| formula | space group | functional | result |
|---|---|---|---|
| Y4CuGa12 | Im-3m | r2SCAN | ⟨V_Bader⟩(Y) 15.6 Å³; ⟨V_Bader⟩(Cu) 16.0 Å³; ⟨V_Bader⟩(Ga) 19.7 Å³ |
| Nb3Mn8Ga | R3m | r2SCAN | ⟨V_Bader⟩(Nb) 15.9 Å³; ⟨V_Bader⟩(Mn) 13.4 Å³; ⟨V_Bader⟩(Ga) 16.3 Å³ |
| SrPdO2 | Cmme | r2SCAN | ⟨V_Bader⟩(Sr) 15.7 Å³; ⟨V_Bader⟩(Pd) 16.5 Å³; ⟨V_Bader⟩(O) 12.2 Å³ |
| KLiSb2Cl8 | P-1 | r2SCAN+rVV10 | ⟨V_Bader⟩(K) 21.3 Å³; ⟨V_Bader⟩(Li) 4.0 Å³; ⟨V_Bader⟩(Sb) 22.2 Å³; ⟨V_Bader⟩(Cl) 32.8 Å³ |
| C12H10CdN6O3 | P-1 | r2SCAN+rVV10 | ⟨V_Bader⟩(Cd) 15.5 Å³; ⟨V_Bader⟩(C) 9.5 Å³; ⟨V_Bader⟩(O) 17.6 Å³; ⟨V_Bader⟩(N) 13.7 Å³; ⟨V_Bader⟩(H) 5.1 Å³ |
| RbAuHfTe3 | P21/m | r2SCAN+rVV10 | ⟨V_Bader⟩(Rb) 28.1 Å³; ⟨V_Bader⟩(Au) 24.1 Å³; ⟨V_Bader⟩(Hf) 14.7 Å³; ⟨V_Bader⟩(Te) 40.2 Å³ |
| TiVGa | P4/nmm | r2SCAN | ⟨V_Bader⟩(Ti) 13.4 Å³; ⟨V_Bader⟩(V) 12.1 Å³; ⟨V_Bader⟩(Ga) 18.6 Å³ |
| CuScSnTe3 | Cmcm | r2SCAN+rVV10 | ⟨V_Bader⟩(Cu) 15.1 Å³; ⟨V_Bader⟩(Sc) 11.8 Å³; ⟨V_Bader⟩(Sn) 24.6 Å³; ⟨V_Bader⟩(Te) 35.2 Å³ |